Simulation summary

Crystal & Theory & Result \\
\hline
P63/mmc V2AlC(0001) on P63/mcm Ti5Si3(0001) & r²SCAN+rVV10 & work of separation per unit area 5.04 J/m^2; shortest interatomic distance across the interface 2.48 Å; ΔΦ (V$_{2}$AlC relative to Ti$_{5}$Si$_{3}$) 0.598 eV \\
monoclinic Ta$_{2}$O$_{5}$ (100) with a cubic Xe (111) overlayer & r²SCAN+rVV10 & work of separation per unit area 0.20 J/m^2; shortest interatomic distance across the interface 3.42 Å; interface dipole Δ -0.08 eV \\